First-principles data

r²SCAN gives Ru<sub>4</sub>Pt<sub>3</sub> in No. 139 a volume of the conventional unit cell of 199.7 Å³, a number of atoms in the cell of 14 and a volume per atom of 14.27 Å³. GGA-PBEsol gives MgTiO<sub>3</sub> in No. 2 a volume of the unit cell of 142.3 Å³ and a number of formula units Z of 2. HSE predicts that Ca2Ir2GaSi in P4mm has a volume of the unit cell (Z = 1) of 122.7 Å³. GGA-PBEsol gives MgSnCSe in No. 5 a unit cell volume of 331.0 Å³, a number of atoms in the cell of 16 and a volume per atom of 20.69 Å³. SevenNet-l3i5 (machine-learned potential) gives Heusler AuCuZn2 in Fm-3m a unit cell volume (Z = 4) of 236.4 Å³. r²SCAN predicts that CsGaO<sub>2</sub> in No. 46 has a cell volume V (Z = 4) of 285.6 Å³. rVV10 predicts that SnBi<sub>2</sub>Se<sub>2</sub>Te<sub>2</sub> in No. 160 has a volume of the unit cell (hexagonal axes) of 684.8 Å³ and a number of formula units Z of 3. r²SCAN predicts that NbV<sub>2</sub>Mo in No. 216 has a unit cell volume (Z = 4) of 240.1 Å³. MS2 gives SrMg<sub>2</sub>Sb<sub>2</sub>O<sub>8</sub> in No. 147 a unit cell volume (Z = 1) of 224.9 Å³. r²SCAN predicts that Cs2SnPCl in P-6m2 has a conventional cell volume (Z = 1) of 210.3 Å³ and a volume per atom of 42.07 Å³. r²SCAN predicts that NaAlSiO<sub>4</sub> in No. 174 has a cell volume V of 181.7 Å³ and a number of atoms in the cell of 21. PET-OMAD-S (machine-learned potential) gives Pt<sub>4</sub>Zn<sub>3</sub>Sn<sub>3</sub> in No. 10 a unit-cell volume (Z = 1) of 180.6 Å³. r²SCAN predicts that Ca<sub>2</sub>CoRh<sub>4</sub>B<sub>4</sub> in No. 69 has a conventional cell volume (44 atoms) of 569.4 Å³ and a volume per atom of 12.94 Å³. r²SCAN gives Pt<sub>2</sub>As<sub>2</sub>O in No. 8 a volume of the unit cell (10 atoms) of 180.4 Å³. PET-OMat-S (machine-learned potential) gives TiCoS<sub>2</sub> in No. 162 a unit-cell volume (Z = 3) of 177.1 Å³ and a volume per atom of 14.76 Å³. PET-OMAD-S (machine-learned potential) gives ZnHg<sub>4</sub>S<sub>5</sub> in No. 156 a unit-cell volume of 480.7 Å³ and a number of formula units Z of 2.